{"compound": "Sc5Rh4Ir", "space_group": "P4/mmm", "method": "r2SCAN", "plasma frequency [eV]": 3.87, "rms Fermi velocity [×10⁵ m/s]": 6.16, "resistivity times mean free path [×10⁻¹⁶ Ω m²]": 22.1, "lowest plasma frequency [eV]": 3.71, "highest plasma frequency [eV]": 4.16, "resistivity times mean free path along best axis [×10⁻¹⁶ Ω m²]": 20.1}
{"compound": "Sr₅Cd₄In", "space_group": "P4/mmm", "method": "r2SCAN", "plasma frequency [eV]": 4.49, "rms Fermi velocity [×10⁵ m/s]": 6.18, "resistivity times mean free path [×10⁻¹⁶ Ω m²]": 16.7, "lowest plasma frequency [eV]": 4.17, "highest plasma frequency [eV]": 4.64, "resistivity times mean free path along best axis [×10⁻¹⁶ Ω m²]": 15.0}
{"compound": "HfCr3Pt12", "space_group": "P4/mmm", "method": "r2SCAN", "plasma frequency [eV]": 3.92, "rms Fermi velocity [×10⁵ m/s]": 2.76, "resistivity times mean free path [×10⁻¹⁶ Ω m²]": 10.6, "lowest plasma frequency [eV]": 3.12, "highest plasma frequency [eV]": 4.26, "resistivity times mean free path along best axis [×10⁻¹⁶ Ω m²]": 9.07}
{"compound": "LaPdPt₂Ga₂", "space_group": "P-3m1", "method": "r2SCAN", "plasma frequency [eV]": 4.76, "rms Fermi velocity [×10⁵ m/s]": 6.54, "resistivity times mean free path [×10⁻¹⁶ Ω m²]": 16.2, "lowest plasma frequency [eV]": 2.88, "highest plasma frequency [eV]": 5.47, "resistivity times mean free path along best axis [×10⁻¹⁶ Ω m²]": 12.6}
{"compound": "Y₈CAs₃S₃", "space_group": "R-3m", "method": "r2SCAN", "plasma frequency [eV]": 3.13, "rms Fermi velocity [×10⁵ m/s]": 4.86, "resistivity times mean free path [×10⁻¹⁶ Ω m²]": 26.3, "lowest plasma frequency [eV]": 2.93, "highest plasma frequency [eV]": 3.22, "resistivity times mean free path along best axis [×10⁻¹⁶ Ω m²]": 24.8}
{"compound": "La₂MnAgAs₂O₂", "space_group": "P-4m2", "method": "r2SCAN", "plasma frequency [eV]": 2.01, "rms Fermi velocity [×10⁵ m/s]": 3.32, "resistivity times mean free path [×10⁻¹⁶ Ω m²]": 44.2, "lowest plasma frequency [eV]": 1.06, "highest plasma frequency [eV]": 2.34, "resistivity times mean free path along best axis [×10⁻¹⁶ Ω m²]": 33.1}
{"compound": "TaPd₉Sb₂", "space_group": "P4/mmm", "method": "r2SCAN", "plasma frequency [eV]": 3.19, "rms Fermi velocity [×10⁵ m/s]": 2.96, "resistivity times mean free path [×10⁻¹⁶ Ω m²]": 16.0, "lowest plasma frequency [eV]": 2.46, "highest plasma frequency [eV]": 3.50, "resistivity times mean free path along best axis [×10⁻¹⁶ Ω m²]": 13.5}
{"compound": "La₅Sc₄", "space_group": "I4/mmm", "method": "r2SCAN", "plasma frequency [eV]": 2.78, "rms Fermi velocity [×10⁵ m/s]": 2.61, "resistivity times mean free path [×10⁻¹⁶ Ω m²]": 18.0, "lowest plasma frequency [eV]": 2.49, "highest plasma frequency [eV]": 3.30, "resistivity times mean free path along best axis [×10⁻¹⁶ Ω m²]": 13.4}
{"compound": "Sc₃In₃ZrSe₈", "space_group": "R-3m", "method": "r²SCAN+rVV10", "plasma frequency [eV]": 0.30, "rms Fermi velocity [×10⁵ m/s]": 2.29, "lowest plasma frequency [eV]": 0.26, "highest plasma frequency [eV]": 0.38}
{"compound": "MnVSe₄", "space_group": "P2/m", "method": "r²SCAN+rVV10", "plasma frequency [eV]": 2.25, "rms Fermi velocity [×10⁵ m/s]": 3.32, "resistivity times mean free path [×10⁻¹⁶ Ω m²]": 35.4, "lowest plasma frequency [eV]": 1.79, "highest plasma frequency [eV]": 2.53, "resistivity times mean free path along best axis [×10⁻¹⁶ Ω m²]": 27.9}
{"compound": "Pd7PtCu4", "space_group": "P-1", "method": "r2SCAN", "plasma frequency [eV]": 4.15, "rms Fermi velocity [×10⁵ m/s]": 2.83, "resistivity times mean free path [×10⁻¹⁶ Ω m²]": 9.94, "lowest plasma frequency [eV]": 3.60, "highest plasma frequency [eV]": 4.83, "resistivity times mean free path along best axis [×10⁻¹⁶ Ω m²]": 7.62}
{"compound": "LaYPdAg", "space_group": "Amm2", "method": "r2SCAN", "plasma frequency [eV]": 3.80, "rms Fermi velocity [×10⁵ m/s]": 4.60, "resistivity times mean free path [×10⁻¹⁶ Ω m²]": 16.5, "lowest plasma frequency [eV]": 3.14, "highest plasma frequency [eV]": 4.09, "resistivity times mean free path along best axis [×10⁻¹⁶ Ω m²]": 14.1}
{"compound": "Nd₃Pd₅Sn₅", "space_group": "C2/m", "method": "r2SCAN", "plasma frequency [eV]": 2.66, "rms Fermi velocity [×10⁵ m/s]": 3.85, "resistivity times mean free path [×10⁻¹⁶ Ω m²]": 29.4, "lowest plasma frequency [eV]": 1.68, "highest plasma frequency [eV]": 3.62, "resistivity times mean free path along best axis [×10⁻¹⁶ Ω m²]": 16.7}
{"compound": "NiPtCu", "space_group": "Imm2", "method": "r2SCAN", "plasma frequency [eV]": 5.75, "rms Fermi velocity [×10⁵ m/s]": 4.73, "resistivity times mean free path [×10⁻¹⁶ Ω m²]": 9.25, "lowest plasma frequency [eV]": 5.36, "highest plasma frequency [eV]": 6.30, "resistivity times mean free path along best axis [×10⁻¹⁶ Ω m²]": 7.17}
{"compound": "MnCu₈Zn₆", "space_group": "R-3", "method": "r2SCAN", "plasma frequency [eV]": 5.99, "rms Fermi velocity [×10⁵ m/s]": 7.80, "resistivity times mean free path [×10⁻¹⁶ Ω m²]": 11.3, "lowest plasma frequency [eV]": 5.52, "highest plasma frequency [eV]": 6.21, "resistivity times mean free path along best axis [×10⁻¹⁶ Ω m²]": 10.6}
{"compound": "NiCu", "space_group": "P-6m2", "method": "r2SCAN", "plasma frequency [eV]": 5.70, "rms Fermi velocity [×10⁵ m/s]": 4.86, "resistivity times mean free path [×10⁻¹⁶ Ω m²]": 7.58, "lowest plasma frequency [eV]": 5.06, "highest plasma frequency [eV]": 6.00, "resistivity times mean free path along best axis [×10⁻¹⁶ Ω m²]": 6.66}